[r²SCAN] TcRuSi (space group Pnma, orthorhombic): G = 107 GPa, tensile modulus = 285 GPa
[r²SCAN] SrGaGe (space group P63/mmc): G = 40 GPa, tensile modulus = 95 GPa
[r²SCAN] Zr2Nb2Ru (space group I4/mmm): G = 55.9 GPa, tensile modulus = 150 GPa, Poisson's ratio = 0.34, crystal density = 8.38 g/cm^3, K = 154 GPa, AU = 0.34
[r²SCAN] Y2Ru3Ir (space group P6_3/mmc, hexagonal): G = 58.0 GPa, tensile modulus = 158 GPa, Poisson's ratio = 0.36, crystal density = 10.6 g/cm^3, K = 188 GPa, AU = 0.21
[r2SCAN+rVV10] PbTa3S6 (space group P6_3/mcm, hexagonal): G = 47 GPa, tensile modulus = 116 GPa
[r2SCAN+rVV10] CaIn3Bi4 (space group C2/m, monoclinic): G = 11.3 GPa, tensile modulus = 31.3 GPa, Poisson's ratio = 0.39, crystal density = 8.66 g/cm^3, K = 45.5 GPa, AU = 1.8
[r2SCAN+U] Cs7Ni4F15 (space group P21/c): G = 18 GPa, tensile modulus = 46 GPa
[r²SCAN] Ti3Zn5 (space group Cmmm, orthorhombic): G = 50.4 GPa, tensile modulus = 131 GPa, Poisson's ratio = 0.30, crystal density = 6.47 g/cm^3, K = 109 GPa, AU = 2.1
[r²SCAN] Sr2YPtO6 (space group P21/c): G = 61.1 GPa, tensile modulus = 161 GPa, Poisson's ratio = 0.32, crystal density = 6.69 g/cm^3, K = 149 GPa, AU = 0.30
[r²SCAN] half-Heusler TaIrGe: G = 85.8 GPa, tensile modulus = 227 GPa, Poisson's ratio = 0.32, crystal density = 13.8 g/cm^3, K = 216 GPa, AU = 0.35
[GGA-PBEsol] ScNb2MoC3H (space group P4/mmm): G = 182 GPa, tensile modulus = 445 GPa
[r2SCAN+rVV10] Mn6Sb2S9 (space group P-31m, trigonal): G = 39 GPa, tensile modulus = 99 GPa
[r2SCAN+U] C-type VP3O9: G = 47.9 GPa, tensile modulus = 112 GPa, Poisson's ratio = 0.17, crystal density = 2.99 g/cm^3, K = 55.6 GPa, AU = 0.27
[r2SCAN+U] Sr2MnAlO5 (space group Ima2): G = 63.9 GPa, tensile modulus = 165 GPa, Poisson's ratio = 0.29, crystal density = 4.75 g/cm^3, K = 129 GPa, AU = 0.40
[r²SCAN] TiVN2 (space group R-3m, rhombohedral), no spin: G = 198 GPa, tensile modulus = 490 GPa
[r²SCAN] LaCoGe (space group P4/nmm, tetragonal): G = 35 GPa, tensile modulus = 87 GPa